compound; space group; case; theory; electron band mass [m0]
PdMgY₂O₆; P2₁/c; -; DFT-r2SCAN; 3.30
VO₂(M1); P2₁/c; -; r2SCAN+U; 1.20
Al2Se3S2; Cm; -1% uniaxial strain along [010]; r2SCAN+D3(BJ); 0.64
AgCeBaTe₂Se; Cmcm; -; r2SCAN+rVV10; 0.81